Task: estimate the HSE06 hybrid DFT result for the (110) surface of monoclinic AlNbO4 in C2/m (7.2 Å film).
Answer: mean nearest-neighbor separation 1.798 Å, slab thickness between the outermost nuclei 6.283 Å and minimum nearest-neighbour distance 1.772 Å

Q: What does r2SCAN meta-GGA give for chalcopyrite BCuS$_{2}$ (+1% strain along [110], no Poisson relaxation)?
A: The mean nearest-neighbor separation is 2.030 Å, the minimum first-shell coordination distance d$_{min}$ of S is 1.951 Å and the maximum first-shell bond length around sulfur is 1.957 Å.

Q: What does HSE06 hybrid DFT give for ordered Sn$_{0.4}$Ge$_{0.6}$S$_{0.4}$Te$_{0.6}$ in Cm, No. 8 (+1% strain along [100], no Poisson relaxation)?
A: The mean nearest-neighbor separation is 2.673 Å and the minimum first-shell coordination distance d$_{min}$ of Ge is 2.443 Å.

Task: estimate the r2SCAN meta-GGA result for OZnZr$_{3}$(110) surface in Cmcm, No. 63 (6.5 Å thick layer).
Answer: mean nearest-neighbor separation 2.303 Å, slab thickness between the outermost nuclei 5.229 Å and minimum nearest-neighbour distance 2.122 Å

Q: What does DFT (PBEsol) give for Bi$_{2}$CuU(100) surface in P4/nmm, No. 129 (4.5 Å thick layer) (remark: not the ground state)?
A: The mean nearest-neighbor separation is 2.780 Å, the slab thickness between the outermost nuclei is 3.697 Å and the minimum nearest-neighbour distance is 2.724 Å.

Q: What does r2SCAN meta-GGA give for the (100) surface of NbNiAl2 in I-4m2 (7.5 Å film)?
A: The mean nearest-neighbor separation is 2.506 Å, the slab thickness between the outermost nuclei is 6.086 Å and the minimum nearest-neighbour distance is 2.412 Å.

Q: What does r2SCAN meta-GGA give for FeRhTaZn(110) surface in F-43m, No. 216 (8.5 Å thick layer)?
A: The mean nearest-neighbor separation is 2.538 Å, the slab thickness between the outermost nuclei is 6.794 Å and the minimum nearest-neighbour distance is 2.475 Å.

Task: estimate the r2SCAN meta-GGA result for AgCu$_{3}$ in I4/mmm, No. 139 (in the Pd$_{3}$Ag lattice).
Answer: mean nearest-neighbor separation 2.771 Å and average nearest-neighbor distance at the 12-coordinate Cu site 2.796 Å

Q: What does r2SCAN meta-GGA give for TeTi$_{5}$ in C2/m, No. 12 (in the Zr$_{5}$Te lattice)?
A: The mean nearest-neighbor separation is 2.983 Å and the average nearest-neighbor distance at the 10-coordinate Ti site is 3.130 Å.

Q: What does r²SCAN+D3(BJ) give for a 2D slab of Se$_{4}$SnTa in C2/m, No. 12 (N = 2 layers)?
A: The mean nearest-neighbor separation is 2.602 Å, the distance between the outermost atomic planes is 9.178 Å and the average layer spacing d$_{avg}$ is 6.072 Å.

Q: What does r2SCAN meta-GGA give for InMo$_{3}$S$_{3}$(0001) surface in P6$_{3}$/m, No. 176 (6.6 Å thick layer)?
A: The mean nearest-neighbor separation is 2.525 Å, the slab thickness between the outermost nuclei is 4.493 Å and the minimum nearest-neighbour distance is 2.423 Å.

Q: What does r2SCAN meta-GGA give for Ga4AlBAs6 in P3m1 (on the lattice of Ga4AlBP6)?
A: The mean nearest-neighbor separation is 2.269 Å and the mean first-shell distance at the As site is 2.305 Å.

Task: estimate the DFT (PBEsol) result for a (100) film of YPd2Au8 (about 7 Å thick (on the ordered crystal's own axes), with Li for the outermost Au).
Answer: mean nearest-neighbor separation 2.712 Å, distance between the outermost atomic planes 6.050 Å and nearest-neighbour distance from a substitution site to the rest of the slab 2.783 Å

Task: estimate the r2SCAN meta-GGA result for Ba4Co2AuZn in P-6m2 (on the lattice of Ba4Rh2AuZn).
Answer: mean nearest-neighbor separation 3.014 Å and average nearest-neighbor distance at the 3-coordinate Co site 2.624 Å

Task: estimate the r2SCAN meta-GGA result for Cd$_{2}$Hg$_{2}$KSb$_{3}$ in R-3m, No. 166 (in the KCd$_{2}$Hg$_{2}$As$_{3}$ lattice).
Answer: mean nearest-neighbor separation 2.848 Å and mean first-shell distance at the Sb site 2.814 Å

Q: What does HSE06 hybrid DFT give for a 2D slab of ordered MoSSe$_{0.5}$Te$_{0.5}$ (in-plane ε$_{xx}$ = ε$_{yy}$ = +1.6%)?
A: The mean nearest-neighbor separation is 2.465 Å, the distance between the outermost atomic planes is 3.463 Å, the minimum first-shell coordination distance d$_{min}$ of Te is 2.695 Å and the maximum first-shell bond length around tellurium is 2.702 Å.

Task: estimate the DFT (PBEsol) result for AgCdO$_{3}$SV in P1, No. 1 (in the AgZnVSO$_{3}$ lattice).
Answer: mean nearest-neighbor separation 1.914 Å

Task: estimate the r2SCAN meta-GGA result for ordered Sn$_{0.125}$Ge$_{0.125}$Si$_{0.75}$ in Pm, No. 6 (under +1.5% shear between [100] and [001]).
Answer: mean nearest-neighbor separation 2.385 Å, minimum first-shell coordination distance d$_{min}$ of Ge 2.417 Å and maximum first-shell bond length around germanium 2.613 Å

Task: estimate the DFT (PBEsol) result for InSb$_{3}$Se$_{6}$(010) surface in P2$_{1}$/m, No. 11 (6.1 Å thick layer).
Answer: mean nearest-neighbor separation 2.569 Å, slab thickness between the outermost nuclei 4.263 Å and minimum nearest-neighbour distance 2.459 Å

Q: What does DFT (PBEsol) give for HgMnTe$_{2}$ in R-3m, No. 166 (tetrahedral spin order)?
A: The mean nearest-neighbor separation is 2.820 Å.

Q: What does r2SCAN meta-GGA give for C$_{4}$Ti$_{2}$V$_{3}$(001) surface in C2/m, No. 12 (6.3 Å thick layer)?
A: The mean nearest-neighbor separation is 2.002 Å, the slab thickness between the outermost nuclei is 4.786 Å and the minimum nearest-neighbour distance is 1.964 Å.

Q: What does r2SCAN meta-GGA give for C54 Si$_{2}$Ti in Fddd, No. 70 (under +2.25% shear between [100] and [001])?
A: The mean nearest-neighbor separation is 2.525 Å, the minimum first-shell coordination distance d$_{min}$ of Ti is 2.535 Å and the maximum first-shell bond length around titanium is 2.782 Å.

Q: What does r2SCAN meta-GGA give for Ru$_{4}$SbTi$_{3}$ in R-3m, No. 166 (in the Sc$_{3}$Ru$_{4}$Sb lattice)?
A: The mean nearest-neighbor separation is 2.681 Å and the average nearest-neighbor distance at the 8-coordinate Ti site is 2.756 Å.

Q: What does DFT (PBEsol) give for a (11-20)-cut slab of CIrV$_{2}$ (thickness: approx. 7 Å, indexing: ordered cell, substitution: Co for outermost Ir)?
A: The mean nearest-neighbor separation is 2.073 Å, the distance between the outermost atomic planes is 5.807 Å and the nearest-neighbour distance from a substitution site to the rest of the slab is 2.342 Å.

Q: What does r²SCAN+D3(BJ) give for BaBi$_{2}$O$_{4}$ in C2/m, No. 12 ((100) in-plane biaxial strain of +2.4%, no out-of-plane cell relaxation)?
A: The mean nearest-neighbor separation is 2.144 Å, the minimum first-shell coordination distance d$_{min}$ of Ba is 2.660 Å and the maximum first-shell bond length around barium is 3.002 Å.

Task: estimate the r2SCAN meta-GGA result for Zr2AlC in R-3m (on the lattice of Zr2GaC).
Answer: mean nearest-neighbor separation 2.463 Å and average nearest-neighbor distance at the 12-coordinate Al site 3.148 Å

Task: estimate the rVV10 result for Cl$_{6}$GeMn$_{2}$ in C2/m, No. 12 (++−− spin pattern).
Answer: mean nearest-neighbor separation 2.566 Å

Task: estimate the r2SCAN meta-GGA result for AlCuTi$_{2}$ in P2$_{1}$/m, No. 11 (+2.4% strain along [100], no Poisson relaxation).
Answer: mean nearest-neighbor separation 2.640 Å, minimum first-shell coordination distance d$_{min}$ of Cu 2.522 Å and maximum first-shell bond length around copper 3.132 Å

Task: estimate the r2SCAN meta-GGA result for CuSSbSi in R3m, No. 160 (in the CuSiAsS lattice).
Answer: mean nearest-neighbor separation 2.215 Å and average nearest-neighbor distance at the 4-coordinate Sb site 2.481 Å

Task: estimate the HSE06 hybrid DFT result for the (010) surface of BaCu2Sb2Se6 in P-1 (20.4 Å film).
Answer: mean nearest-neighbor separation 2.512 Å, slab thickness between the outermost nuclei 18.79 Å and minimum nearest-neighbour distance 2.383 Å

Task: estimate the r2SCAN meta-GGA result for Nb$_{6}$Ta$_{2}$Ti(001) surface in C2/m, No. 12 (5.0 Å thick layer).
Answer: mean nearest-neighbor separation 2.589 Å, slab thickness between the outermost nuclei 3.881 Å and minimum nearest-neighbour distance 2.536 Å

Q: What does r2SCAN meta-GGA give for the (110) surface of Sc2TiRh3 in P4/mmm (8.8 Å film)?
A: The mean nearest-neighbor separation is 2.640 Å, the slab thickness between the outermost nuclei is 7.015 Å and the minimum nearest-neighbour distance is 2.498 Å.